Computed values

| Formula | Theory | Remark | Calculated band gap including tail states [eV] |
|---|---|---|---|
| amorphous Si76Mg17Ti7 oxide | HSE06 | a learned potential made the glass | 4.721 |